When UPa₂K₂Se₆ (space group C2/m) is calculated with r2SCAN+rVV10, the average partial charge on potassium by Bader partitioning is 0.81 e, the average partial charge on protactinium by Bader partitioning is 1.99 e, the average partial charge on uranium by Bader partitioning is 1.83 e and the average partial charge on selenium by Bader partitioning is -1.24 e.
We ran DFT-HSE06 on GaHf₂C (space group R3m) (external pressure of 8 GPa) and found that its theoretical bandgap is 0.00 eV.
We ran DFT-r2SCAN on Cr₃Zn₃O₈ (space group R3̄m) and found that its mean atomic spin moment of chromium including its induced spin density is 2.66 μB.
When ZnAuPt₂ (space group P4/mmm) (start: PBEsol) is calculated with G0W0 from PBEsol, the electron lifetime at 2 eV (G0W0 on PBEsol) is 10.2 fs, the electron IMFP at 2 eV from PBEsol-based G0W0 is 11.0 nm, the hole lifetime at 2 eV (G0W0 on PBEsol) is 3.7 fs, the hole inelastic mean free path at 2 eV (G0W0 on top of PBEsol) is 1.3 nm and the electron IMFP at 5 eV from PBEsol-based G0W0 is 3.2 nm.
When SrNi5Zn7 (space group Imm2) is calculated with DFT-r2SCAN, the density of states at the Fermi level is 0.39 per eV per atom.
When the (100) face of Ga₂Ni₆Gd₃ (space group Im3̄m) is calculated with DFT-r2SCAN, the surface energy σ is 1.56 J/m².
We ran DFT-r2SCAN on AlPdNb (space group I4mm) and found that its electrical resistivity at 300 K is 12.5 μΩ·cm.
When Sr₆CdHfB₆O₁₈ (space group R3̄) is calculated with DFT-r2SCAN, the main component V_zz of the EFG tensor at Hf is 7.58 ×10²¹ V/m², the Hf-site field-gradient asymmetry parameter is 0.00, the absolute value of eQV_zz/h at the hafnium nucleus is 618 MHz, the highest Hf NQR frequency is 132 MHz, the main component V_zz of the EFG tensor at B is 2.68 ×10²¹ V/m² and the B-site field-gradient asymmetry parameter is 0.34.
We ran r2SCAN+U on TmFe2O4 (space group C2/m) and found that its maximum atomic-sphere spin moment excluding 4f moments is 3.63 μB.
We ran DFT-r2SCAN on FeTiHf₂ (space group Imm2) and found that its ρλ product along the least favorable axis is 37.5 ×10⁻¹⁶ Ω m².
We ran DFT-r2SCAN on CuMnRhSe4 (space group Imma) and found that its plasma frequency is 1.82 eV, its Fermi-surface rms average of v_F is 2.59 ×10⁵ m/s, its resistivity–mean free path product (ρλ) is 40.6 ×10⁻¹⁶ Ω m², its smallest intraband plasma frequency is 1.61 eV, its ħω_p (max) is 2.06 eV and its ρ_0λ along the best axis is 35.7 ×10⁻¹⁶ Ω m².
We ran DFT-r2SCAN on ZnAgYCa (space group P4mm) and found that its mean Ca Bader volume is 15.5 Å^3, its mean Y Bader volume is 17.4 Å^3, its mean Ag Bader volume is 32.8 Å^3 and its mean Zn Bader volume is 30.3 Å^3.
We ran DFT-HSE06 on the (101) surface of Ba2MnS3 (space group Pnma) (ending in Ba over 2 S and BaS, from the bulk band edges) and found that its E_vac − E_VBM is 3.66 eV.
We ran DFT-r2SCAN on RbClF₂ (space group P6₃/mmc) and found that its E_hull is 19 meV/atom, its crystal binding energy relative to isolated atoms is 2.76 eV/atom and its density is 2.55 g/cm³.
We ran DFT-r2SCAN on Rh₃As₂ (space group P2₁/m) and found that its plasma frequency is 3.13 eV, its Fermi-surface rms average of v_F is 4.07 ×10⁵ m/s, its resistivity–mean free path product (ρλ) is 21.5 ×10⁻¹⁶ Ω m², its smallest intraband plasma frequency is 2.70 eV, its ħω_p (max) is 3.42 eV and its ρ_0λ along the best axis is 17.5 ×10⁻¹⁶ Ω m².
We ran DFT-r2SCAN on AuPd₂Se₃ (space group P3̄m1) and found that its plasma frequency is 2.98 eV, its Fermi-surface rms average of v_F is 5.00 ×10⁵ m/s, its resistivity–mean free path product (ρλ) is 30.9 ×10⁻¹⁶ Ω m², its smallest intraband plasma frequency is 2.21 eV, its ħω_p (max) is 3.30 eV and its ρ_0λ along the best axis is 26.6 ×10⁻¹⁶ Ω m².
When SnCu₃Ba₄O₉ (space group Pm3̄n) is calculated with DFT-r2SCAN, the CBM effective mass is 0.72 m_0.
We ran DFT-r2SCAN on Al₃Ca₄Si (space group Pmm2) and found that its absorption cross section per particle volume (C_abs/V) for a small sphere immersed in water, 400 to 700 nm is 23 μm²/μm³ and its absorption cross section per particle volume (C_abs/V) for a small sphere immersed in water, 700 to 1350 nm is 7.3 μm²/μm³.
We ran r2SCAN+rVV10 on C16H16N2O4S (space group P21) and found that its mean C Bader volume is 10.0 Å^3, its mean H Bader volume is 5.9 Å^3, its mean O Bader volume is 16.9 Å^3, its mean N Bader volume is 10.3 Å^3 and its mean S Bader volume is 16.8 Å^3.
We ran DFT-r2SCAN on InHgLi₂F₈ (space group I4̄m2) and found that its theoretical bandgap is 0.75 eV.
When a neutral B vacancy in chalcopyrite CuBSe₂ (space group I4̄2d) (B-rich limit) is calculated with DFT-r2SCAN, the energy of formation with atoms fixed at their unrelaxed positions is 1.20 eV.
We ran DFT-r2SCAN on a defect pair of a substitutional Al impurity at the Si site and a substitutional N impurity at the O site in zircon (ZrSiO₄) (remark: Al_Si–N_O(+6) has rearranged away from the named sites; Al_Si–N_O(+6) may not be converged) and found that its metastable trap level E_t − E_v (5+/6+) is 0.68 eV.
We ran HSE06+SOC on Si₂BAs (space group I4̄2d) and found that its undoped Seebeck coefficient at 300 K is -153 μV K⁻¹, its undoped Seebeck coefficient at 600 K is -69 μV K⁻¹ and its undoped Seebeck coefficient at 900 K is -27 μV K⁻¹.
When a substitutional Fe impurity at the Mg site in Mg₅Se₄S (space group Immm) (Wyckoff site 4i, x = 0, y = 0, z = 0.2) is calculated with r2SCAN with HSE06 band edges, the full width at half maximum of the emission band at 300 K for electron capture at charge +1 is 0.34 eV.